Calculated properties

We ran GGA-PBEsol on Nb2Ti2CN3 in Pmmm and found that its conventional cell volume (Z = 1) is 80.75 Å³.
When H2AsPZrO6 in P3 is calculated with SevenNet-0+D3(BJ) (machine-learned potential), the unit cell volume (Z = 1) is 147.6 Å³.
We ran r²SCAN+D3(BJ) on TiS3 in Cmcm and found that its unit cell volume (16 atoms) is 298.9 Å³.
We ran MACE-MPA-0 (machine-learned potential) on Cu2Nb in P6/mmm and found that its cell volume V is 41.96 Å³ and its number of formula units Z is 1.
We ran PET-OMat-S (machine-learned potential) on Al3Ga3N4As2 in Cm and found that its volume of the unit cell is 349.2 Å³ and its number of atoms in the cell is 24.
When MgLa2Sb4 in P-4m2 is calculated with r²SCAN+rVV10, the cell volume (7 atoms) is 213.8 Å³.
When LuRb2CsF6 in P2_1/c is calculated with r2SCAN meta-GGA, the cell volume is 832.0 Å³, the number of atoms in the cell is 40 and the volume per atom is 20.80 Å³.
We ran DFT-LDA on GaInSc2N4 in Cmmm and found that its cell volume V (16 atoms) is 174.9 Å³.
When LaLu5Ru2Rh2 in P4/mmm is calculated with r2SCAN meta-GGA, the volume of the conventional unit cell (10 atoms) is 213.7 Å³.
When V2TiCaO8 in I-4m2 is calculated with r2SCAN meta-GGA, the volume of the conventional unit cell (24 atoms) is 283.7 Å³.
When GaIn2N3 in Cmc2_1 is calculated with r2SCAN meta-GGA, the volume of the conventional unit cell is 336.5 Å³, the number of formula units Z is 4 and the volume per atom is 14.02 Å³.
We ran r2SCAN meta-GGA on Sc3HfC2Sb2 in P3m1 and found that its volume of the conventional unit cell (Z = 1) is 142.4 Å³ and its volume per atom is 17.81 Å³.
We ran r2SCAN meta-GGA on ZnMgRu2Cr in Pmmn and found that its unit-cell volume is 279.8 Å³, its number of atoms in the cell is 20 and its volume per atom is 13.99 Å³.
When AuLaTe in Pnma is calculated with r2SCAN meta-GGA, the volume of the unit cell (12 atoms) is 352.1 Å³.
When NbSiC2 in R3m is calculated with GGA-PBEsol, the conventional cell volume (hexagonal axes) is 147.3 Å³ and the number of formula units Z is 3.
When TiZr2Pb3O9 in Amm2 is calculated with PET-MAD-S 1.6 (machine-learned potential), the cell volume is 418.0 Å³, the number of formula units Z is 2 and the volume per atom is 13.93 Å³.
When NiUBa2O6 in Fm-3m is calculated with TM, the conventional cell volume (40 atoms) is 573.5 Å³.
When zabuyelite (Li2CO3) in C2/c is calculated with PET-OMAD-S (machine-learned potential), the conventional cell volume (24 atoms) is 233.5 Å³.
When Co2PdFe in I4/mmm is calculated with CHGNet 0.3.0 (machine-learned potential), the unit-cell volume is 98.72 Å³ and the number of atoms in the cell is 8.
When SnGe4Si in Cm is calculated with GGA-PBEsol, the conventional cell volume (12 atoms) is 288.9 Å³.
We ran GGA-PBEsol on InCu5Y12 in Immm and found that its unit cell volume is 892.8 Å³, its number of formula units Z is 2 and its volume per atom is 24.80 Å³.
When GaAlNb2Zr2 in Cmcm is calculated with HSE06 hybrid DFT, the cell volume is 457.0 Å³ and the number of formula units Z is 4.
When VTa4C5 in R-3m is calculated with GGA-PBEsol, the cell volume (hexagonal axes, Z = 3) is 316.6 Å³.
We ran SevenNet-l3i5 (machine-learned potential) on Sn3HfO8 in P-42m and found that its unit-cell volume (12 atoms) is 141.3 Å³.